chalcopyrite CdSnAs2 (No. 122); HSE06 with spin–orbit coupling; intrinsic a-axis thermopower at 300 K: -364 μV/K; intrinsic a-axis thermopower at 600 K: -182 μV/K; intrinsic a-axis thermopower at 900 K: -126 μV/K; intrinsic Seebeck coefficient along the c axis at 300 K: -330 μV/K; intrinsic Seebeck coefficient along the c axis at 600 K: -180 μV/K; intrinsic Seebeck coefficient along the c axis at 900 K: -125 μV/K
WAu3 (Pmmm), on the lattice of WPt3; EAM (force field); wavenumber of the lowest-lying optical phonon at the Brillouin zone centre (negative if imaginary): 48.19 1/cm
CaSi on Si(001), with segregated Zn; r2SCAN with HSE06 band edges (remark: this method failed its lab check); barrier height ΦBn: 0.54 eV; barrier height ΦBp: 0.58 eV
zinc-blende CdS (F-43m), Li on Cd's site, in the growth that favours it most; r2SCAN with HSE06 band edges (remark: further charges may be stable); defect formation energy ΔHD,q (q = +1, EF = EV): 0.88 eV; defect formation energy ΔHD,q (q = -1, EF = EV): 1.50 eV
monoclinic BaAuO2 (barium gold oxide) (No. 12); hybrid DFT (HSE06); computed energy gap: 2.74 eV
trigonal Hg5ZnS2Te4 (No. 156), on the lattice of Cd5ZnS2Te4; DFT (PBEsol) (remark: without LO-TO splitting); highest-frequency Γ mode without LO–TO splitting: 298 1/cm
Ag6Zn6In (P6/mmm); DFT (r2SCAN); Ag-4d N(EF) per eV per Ag atom: 0.034; Zn-3d N(EF) per eV per Zn atom: 0.005; In-5s N(EF) per eV per In atom: 0.11; In-5p N(EF) per eV per In atom: 0.42
Pb2TcF8 (C2/m); DFT (r2SCAN); magnetic ordering temperature in the mean-field approximation: 2.8 K; paramagnetic Curie–Weiss temperature: -5.1 K; spin-wave bandwidth: 0.69 meV; maximum magnon velocity: 0.52 km/s; lowest magnon velocity: 0.04 km/s